Simulation summary

Task: estimate the DFT (r2SCAN) result for intermetallic In$_5$Sn$_4$Bi (P4/mmm, No. 123).
Answer: wavelength of the reflectance dip 670 nm and dip reflectivity R$_{dip}$ 80 %

Q: What does DFT (r2SCAN) give for Mg2Cu3Zn (R-3m)?
A: The wavelength of the reflectance dip is 410 nm and the dip reflectivity R$_{dip}$ is 51 %.

Task: estimate the DFT (r2SCAN) result for intermetallic Sc$_6$RhAl$_2$ (P$\bar{6}$2m, No. 189).
Answer: wavelength of the reflectance dip 430 nm and dip reflectivity R$_{dip}$ 39 %

Q: What does DFT (r2SCAN) give for Mg12ZnIn3 (P4/mmm)?
A: The wavelength of the reflectance dip is 520 nm and the dip reflectivity R$_{dip}$ is 81 %.